Computed values

According to r²SCAN+rVV10, CsPrTiSe4 (P21/m) has an effective mass of electrons of 2.10 m_0.